Computed values

formula; symmetry; case; measured; theory; remark; result
CaLaGaGe; Amm2; -; -; r2SCAN; -; ρλ product along the least favorable axis 44.6 ×10⁻¹⁶ Ω m²
Na5AuO2Se; P4/mmm; -; -; r2SCAN; -; K0 39 GPa
TiNbAl6; C2/m; -; -; WC; -; density of states N(E) averaged over approximately EF ± 0.2 eV 0.337 states/eV per atom
TaNbN2; P-6m2; -; -; r2SCAN; -; K0 347 GPa
P-3m1 MgCl2(0001) on P21/m ZrS3(001); -; -; -; r2SCAN+rVV10; -; "work of separation W_sep 0.207 J/m^2; closest atomic contact across the interface 3.50 Å; interfacial dipole shift 0.0194 eV"
PdPt3; Cmmm; -; -; r2SCAN; -; "CIE 1976 lightness 90; CIELAB red-green coordinate a* 0.00; b* (CIELAB color) 4; C*ab 4"
LaYO2Te; I4mm; -; -; r2SCAN; -; "rms displacement of Te along c at 298 K 0.097 Å; rms displacement of Te perpendicular to c at 298 K 0.111 Å"
Ba2Mg2Sb2O; I4/mmm; -; -; r2SCAN; -; E_form -1.49 eV atom⁻¹
Dy2HfS5; Pnma; -; -; r2SCAN; -; "rms displacement of S along the a axis at 298 K 0.082 Å; S rms displacement from equilibrium along b, ⟨u_b²⟩^(1/2), at 298 K 0.079 Å; rms displacement of S along c at 298 K 0.077 Å"
TaMo2; I4/mmm; -; -; r2SCAN; -; "position of the reflectivity dip 530 nm; reflectivity at the dip wavelength 54 %"
BeNiAl3BO8; Pmc21; -; -; r2SCAN+U; -; "crystal density 4.08 g/cc; decomposition energy (negative if stable) 20 meV per atom"
Ti2MoCu; P4/mmm; -; -; r2SCAN; -; "imaginary part of the dielectric constant due to interband transitions at 0.5 eV 79; imaginary part of the dielectric constant due to interband transitions at 0.75 eV 51; imaginary part of the dielectric constant due to interband transitions at 1 eV 27; imaginary part of the dielectric constant due to interband transitions at 1.25 eV 22; imaginary part of the dielectric constant due to interband transitions at 1.5 eV 21; imaginary part of the dielectric constant due to interband transitions at 2 eV 27"
Ba2AlSi; P21/m; -; -; r2SCAN; -; "ρλ product along the least favorable axis 176 ×10⁻¹⁶ Ω m²; degree of spin polarization of the current 36 %"
SrCaRu2O8; P-3m1; -; -; r2SCAN; has imaginary modes; "largest imaginary phonon frequency -79 1/cm; highest lattice vibrational frequency 889 1/cm"
Mn2TiO6; P-31m; -; -; r2SCAN+U shifted to the HSE06 gap; -; "static index of refraction (electronic only) 2.67; high-frequency dielectric constant 7.14; refractive index n (λ = 589 nm) 2.88; long-wavelength Δn 0.033; birefringence Δn at 589 nm 0.010; Abbe value 9.8"
BaO2 (barium dioxide); Pnma; -; -; r2SCAN; -; "Fröhlich α (electrons) 5.82; mean polar LO phonon energy 40 meV"
Y4PtAuSe2; P2/m; -; -; r2SCAN+rVV10; -; "ε1 at 633 nm 0.28; imaginary part of the dielectric constant at a wavelength of 633 nm 6.5"
Rh3CuAl2; P4/mmm; -; -; HSE06; -; density of states N(E) averaged over approximately EF ± 0.2 eV 0.315 states/eV per atom
MgFePd6; I4mm; -; -; PBEsol; -; "density of states N(E) averaged over approximately EF ± 0.2 eV 0.912 states/eV per atom; spin polarization near EF -27.87 %; maximum local spin moment 3.235 μ_B"
Sc4IrCo3; P4/mmm; -; -; PBEsol+DMFT; -; "long-time d-shell moment in the paramagnet (maximum over sites) 0.207 μ_B; instantaneous d-shell moment (maximum over sites) 1.410 μ_B; quasi-particle mass in units of the bare band mass 1.424"
ZrNiBi; Cmcm; -; -; r2SCAN+rVV10; -; "shear modulus μ 19.4 GPa; elastic modulus 52.0 GPa; ν 0.34; crystal density 9.08 g/cc; bulk modulus B 47.9 GPa; universal anisotropy 7.0"
SrYFe2O5; P4/mmm; -; -; PET-OMat-S (machine-learned potential); -; "shear modulus (VRH average) 56.02 GPa; E_VRH 145.3 GPa; C11 222.0 GPa; C12 147.4 GPa; C13 62.56 GPa; C33 145.7 GPa"
half-Heusler YPdBi; F-43m; (100) surface, ending in YBi over Pd, from the bulk band edges; -; r2SCAN; -; surface electron affinity χ 3.13 eV
Fe3SnAl2; P4/mmm; -; -; r2SCAN; doubtful: it relaxed to a cell whose proportions differ from the given one's by over 8%; minimum optical phonon frequency ω_min at the Γ point (imaginary modes negative) 89.02 1/cm
4H-carborundum; -; substitutional B impurity at the C site next to the F interstitial; -; HSE06; B_C–F_i(+4) may not be converged; "metastable (4+/3+) CTL above the VBM 0.79 eV; metastable (4+/3+) CTL below the CBM 2.35 eV"
BaZn2Ga3; P6/mmm; -; -; r2SCAN; -; "position of the reflectivity dip 580 nm; reflectivity at the dip wavelength 61 %"
ScTaFe2; P4/mmm; -; -; r2SCAN; -; Fe-projected spin moment magnitude from a calculation with spin-orbit coupling 0.78 μ_B
Ca2NF (calcium nitride fluoride); Fd-3m; N-site vacancy, defect formation energy minimized over growth conditions; -; r2SCAN with HSE06 band edges; -; "defect formation energy ΔHD,q (q = +3, EF = EV) -2.91 eV; defect formation energy ΔHD,q (q = +2, EF = EV) -2.75 eV; defect formation energy ΔHD,q (q = +1, EF = EV) -1.35 eV"
NiSO4 (nickelous sulfate); Pnma; -; -; r2SCAN+U; -; "NN S–O separation 1.46 Å; NN Ni–O separation 1.98 Å"
Zr3WN6; Cmc21; -; -; r2SCAN; -; net magnetization 0.00 Bohr magnetons per atom
CuNi2Co3S8; R3m; -; -; r2SCAN; -; "S 3p PDOS per atom integrated over occupied states 4.5; DOS-weighted average of E − EF over occupied S 3p states -4.28 eV"
ordered Mg0.4Zn0.6O; I4/mmm; -; Mg0.4Zn0.6O (alloy, wurtzite, P63mc): optical gap = 4.35 eV (film, 298 K, approximate, excitonic absorption edge, barrier layers, optical transmittance); HSE06; -; calculated lowest direct band-gap energy E_dir 4.511 eV